First-principles data

When S on N's site in Ba3Ir(CN)3 (P63/m) (in the growth that favours it most) is calculated with r2SCAN with HSE06 band edges, the formation energy in the +1 charge state with the Fermi level at the valence band maximum is 2.96 eV and the formation energy in the -1 charge state with the Fermi level at the valence band maximum is 4.15 eV.
We ran r²SCAN on Zn4Ta2O9 (P-3c1) and found that its highest phonon frequency ω_max is 815 cm-1, its centroid of the phonon DOS is 334 cm-1, its Debye temperature from the mean phonon frequency is 640 K, its largest phonon band gap is 0 cm-1, its vibrational energy at 0 K is 62.1 meV per atom and its cv at 298 K is 0.383 kJ/(kg K).
We ran GGA-PBEsol on Ag5Ga2 (P-1) and found that its atomic volume is 16 Å³/atom.
We ran r²SCAN on Y5CS4 (I4/mmm) and found that its average Bader volume per Y atom is 15.0 Å^3, its average Bader volume per C atom is 22.6 Å^3 and its average Bader volume per S atom is 26.6 Å^3.
When S (I4/mmm) (P = 3 GPa) is calculated with r2SCAN+rVV10, the density of states within about 0.2 eV of the Fermi energy is 0.291 states/eV per atom and the average vF is 9.747 10⁵ m/s.
We ran r²SCAN on CaZnPF (P4/nmm) (remark: without LO-TO splitting) and found that its highest phonon wavenumber at q = 0 (without LO–TO splitting) is 359 cm-1.
We ran r2SCAN+rVV10 on Ta2WMo2O14 (Pmn21) and found that its atomic volume is 14 Å³/atom.
We ran PBE0 on La on the Ca site adjacent to a F self-interstitial in CaF2 (Fm-3m) (remark: the host may rearrange around La_Ca–F_i(-1); the host may rearrange around La_Ca–F_i(-2)) and found that its (-1/-2) defect level above the top of the valence band is 9.78 eV.
We ran r²SCAN on TiAgZn4 (P6/mmm) and found that its average imaginary part of the interband relative permittivity (800–2500 nm) is 25.
When Si on the As site (site 2 of 5) in Ga2Al4As5Sb (Cm) (1 in every 15 substituted) is calculated with PET-MAD-S 1.6 (machine-learned potential), the substitution energy E_sub is 1.7 eV.
When CsPdH (Cmcm) is calculated with r2SCAN+SOC, the magnitude of the valence-band spin splitting is 0.00 meV, the valence-band spin-splitting coefficient α is 0.00 eV Å, the SOC-induced conduction-band spin splitting is 0.00 meV and the spin-splitting coefficient α for conduction electrons is 0.00 eV Å.
We ran r²SCAN on V6Fe5Ru (Immm) and found that its DOS(EF) is 0.94 per eV per atom.
We ran HSE on AgIn2SbTe2 (I-4m2) and found that its atomic volume is 35 Å³/atom.
We ran r2SCAN+rVV10 on Ga2AlTe3 (C2/m) and found that its 5p orbital population per Te atom (occupied states) is 4.2 and its normalized first moment of the occupied Te 5p projected density of states about the VBM is -2.67 eV.
When Sn(100) on top of YPO4(100) is calculated with r2SCAN+rVV10 with HSE06 band edges, the Schottky barrier height for electrons is 3.50 eV.
We ran r²SCAN on Al on the Y site adjacent to Zr on the Y site in cubic Y2O3 and found that its lowest energy found at a separation of 5.31 Å relative to the nearest-neighbor pair (charge state +1) is 0.18 eV and its lowest energy found at a separation of 5.35 Å relative to the nearest-neighbor pair (charge state +1) is 0.13 eV.
We ran r²SCAN on Fr4ClBr3 (Pm-3m) and found that its lowest Γ-point phonon frequency excluding acoustic modes (imaginary reported as negative) is 17.87 cm-1, its average high-frequency dielectric constant is 2.493, its direction-averaged n(0) is 1.579 and its birefringence (ne − no) is 0.000.
When ZrTiZn2 (P4/mmm) is calculated with r²SCAN, the average Bader volume per Zr atom is 16.8 Å^3, the average Bader volume per Ti atom is 12.2 Å^3 and the average Bader volume per Zn atom is 19.0 Å^3.
When InGaZrBr6 (P-31c) is calculated with r2SCAN+rVV10 shifted to the HSE06 gap, the computed excess of the optical onset over the energy gap is 0.09 eV, the photon energy at which the direct absorption coefficient reaches 10 μm⁻¹ is 2.51 eV, the direct absorption coefficient at 589 nm is 0.00 per μm and the η_max of an ideal 0.5 μm thick solar cell (direct transitions only) is 14.6 %.
We ran HSE on Zr2Pt2GaSb (I-42d) (at 2 GPa) and found that its atomic volume is 20 Å³/atom.
We ran r²SCAN on Co2Ni3Pt (R-3m) and found that its logarithmic volume derivative of the magnetic moment is 0.52 and its bulk modulus (K) is 220 GPa.
When Ba3Sc2O6 (I4/mmm) is calculated with G₀W₀@r2SCAN, the computed direct–fundamental quasiparticle gap difference (G₀W₀, electron–hole interaction neglected) is 0.00 eV.
When Ca4Cu2SbAsBi2 (Cm) is calculated with PET-MAD-S 1.6 (machine-learned potential), the E_form is -0.8 eV per atom.
We ran r²SCAN on BeSiAsP (Cc) and found that its root mean square displacement (RMSD) of Be along the crystallographic a axis at 298 K is 0.087 Å, its rms displacement of Be along the b axis at 298 K is 0.087 Å, its Be c-axis RMS displacement at 298 K is 0.088 Å, its root mean square displacement (RMSD) of Si along the crystallographic a axis at 298 K is 0.073 Å, its rms displacement of Si along the b axis at 298 K is 0.073 Å and its Si c-axis RMS displacement at 298 K is 0.072 Å.
When the (100) facet of Zn2Sn2SbP3 (C2) (terminated by a half layer of SbP over Sn) is calculated with r2SCAN+rVV10, the avg. surface energy γs is 0.81 J/m², the energy separation of unfilled surface states below the conduction-band bottom is 0.20 eV and the mean surface stress (fxx + fyy)/2 (tension positive) is 1.3 N/m.
We ran r²SCAN on Sc2CrMoN5 (P2/m) and found that its E_form is -1.2 eV per atom.
We ran r2SCAN+U+rVV10 on Mg3MnCl8 (R-3m) and found that its maximum sphere-projected spin moment is 4.49 Bohr magnetons.
When BaPtO3 (Cmcm) is calculated with GGA-PBEsol, the E_form is -1.6 eV per atom.
When 6H-Ba3ZnSb2O9 is calculated with PBE0, the computed direct band gap is 4.95 eV.
We ran v2-sregTM on MgRh2 (Fd-3m) and found that its density of states within about 0.4 eV of the Fermi energy is 0.983 states/eV per atom.
We ran HSE on CaAgZnSi2 (I-4m2) and found that its lowest Γ-point phonon frequency excluding acoustic modes (imaginary reported as negative) is 93.15 cm-1.
We ran r²SCAN on Fr2PuO4 (I4/mmm) and found that its magnitude of the spin contribution to the plutonium magnetic moment in the presence of SOC is 1.78 Bohr magnetons.